Calculated properties

| formula | space group | theory | result |
|---|---|---|---|
| Sr2Ta2O7 | Cmcm | r²SCAN | unit cell volume (44 atoms) 616.4 Å³ |
| monoclinic As4TeSe5 | P2_1 | r²SCAN+rVV10 | unit cell volume 538.8 Å³; number of formula units Z 2; volume per atom 26.94 Å³ |